Compound	Space group	System	Theory	Remark	Calculated energy band gap [eV]	observed
CuTlSe2	I-42d	on the lattice of CuInSe2	B1WC	doubtful: the k-mesh, or the interpolation on it, may be too coarse	0.31	-
MgPd6In intermetallic	P-6m2	-	r2SCAN	-	0.00	-
K3Co2TaN4 (potassium cobalt tantalum nitride)	P-1	-	HSE06	-	1.96	-
MnFe5B3 (manganese iron boride)	C2/m	-	r2SCAN	-	0.00	-
barium zirconium borate	R-3c	-	DD-r2SCANH with spin-orbit coupling	-	7.75	-
BaCa3S4	P63/mmc	-	HSE06	-	3.08	-
LaYMo2N6 (lanthanum yttrium molybdenum nitride)	Amm2	-	HISS	-	2.05	-
Ca2Rh3Ga intermetallic	R-3m	-	r2SCAN	-	0.00	-
Rb2CoMnS4 (rubidium cobalt manganese sulfide)	Fddd	-	r2SCAN+rVV10	-	0.00	-
ordered Zr2Se0.5S0.5	C2/m	-	HSEsol	-	0.00	-
Ga2SnTe4 (gallium tin telluride)	I-4	-	HSE06	-	0.82	-
C18H12B2O4	P21212	-	r2SCAN+rVV10	-	3.08	-
ScPdAuZn	F-43m	-	r2SCAN	-	0.00	-
FeIr5 intermetallic	Cmmm	uniaxially strained by +1.2% along [100]	HSE06	-	0.00	-
Rb3NaU2S6 (rubidium sodium uranium sulfide)	C2/m	-	r2SCAN+rVV10	-	0.00	-
YPt2Zn3 intermetallic	P6/mmm	-	r2SCAN	-	0.00	-
Ba2P3 (barium phosphide)	P21/c	-	HSE06	-	1.52	-
Rb2Li2CoO4 (rubidium lithium cobalt oxide)	P-1	-	HSE06	-	3.25	-
MgLa3Ru intermetallic	Pm-3m	fixed MgLa3Fe cell	HSE06	-	0.00	-
ordered Ga0.4Al0.6P(11-20)	R3m	film thickness 7.7 Å	HSEsol	-	1.96	-
demicheleite-(I) (bismuth sulfoiodide)	Pnma	-	vdW-DF-cx	-	1.64	optical gap 1.56 eV (light polarised E parallel to c)
AuS	C2/m	no spin	r2SCAN+rVV10	-	0.21	-
HfZnBi	I4/mmm	+1.5% shear strain between [110] and [001]	PBEsol	-	0.00	-
AuGa	Pnma	-	HSE06	doubtful: it relaxed to a cell whose proportions differ from the given one's by over 8%	0.00	band gap 0 eV (B31, a metal, no gap)